When triclinic C₁₄H₂₆CdN₂O₁₄S₂ [P1̄] is calculated with r2SCAN+rVV10, the C 2p electron count per atom (filled states) is 2.9, the occupied C 2p band centre relative to the VBM is -4.69 eV, the O 2p electron count per atom (filled states) is 5.0, the occupied O 2p band centre relative to the VBM is -3.96 eV, the S 3p electron count per atom (filled states) is 1.5 and the occupied S 3p band centre relative to the VBM is -7.05 eV. We ran r2SCAN+rVV10 on monoclinic ScAg₂SbO₅ [C2/c] and found that its volumetric mass density is 6.32 g/cm^3, its ΔE vs. competing phases is 32 meV per atom and its cohesive energy of the solid is 4.84 eV atom⁻¹.